Computed values

According to HSE06 hybrid DFT, InGaPBi [P3m1] has a volume of the unit cell (4 atoms) of 114.1 Å³ and a volume per atom of 28.53 Å³.

At the SevenNet-l3i5 (machine-learned potential) level, ε-Ti₂N shows a conventional cell volume of 74.70 Å³ and a number of atoms in the cell of 6.

At the DFT-LDA level, TiOsFeAl [F4̄3m] shows a conventional cell volume (Z = 4) of 203.9 Å³.

At the r2SCAN meta-GGA level, Sc₂C [P3̄m1] shows a volume of the conventional unit cell (Z = 1) of 54.09 Å³ and a volume per atom of 18.03 Å³.